Computed values

| Formula | Space group | Theory | Result |
|---|---|---|---|
| Sc4C3 | I-43d, cubic | r2SCAN meta-GGA | unit cell volume 373.7 Å³; number of atoms in the cell 28; volume per atom 13.35 Å³ |
| Cu2GeS2Se | Imm2, orthorhombic | DFT (PBEsol) | volume of the unit cell (Z = 2) 227.7 Å³; volume per atom 18.97 Å³ |
| BaMgIrAl2 | P4/mmm, tetragonal | r2SCAN meta-GGA | cell volume V 118.7 Å³; number of atoms in the cell 5; volume per atom 23.73 Å³ |
| GaAlTe2 | P-6m2, hexagonal | r2SCAN+D3(BJ) | volume of the unit cell 246.3 Å³; number of atoms in the cell 8 |
| Cu2HgPbTe4 | I-42m | HSE06 hybrid DFT | unit cell volume (Z = 2) 499.0 Å³ |
| ZrCo7 | P-6m2, hexagonal | MACE-MPA-0 (machine-learned potential) | volume of the unit cell 96.61 Å³; number of atoms in the cell 8 |
| Sc3BSe6 | C2/m | r2SCAN+rVV10 | cell volume 965.6 Å³; number of formula units Z 4; volume per atom 24.14 Å³ |
| Ba8MnGe | P4/nmm, tetragonal | r2SCAN meta-GGA | unit cell volume (20 atoms) 1129 Å³ |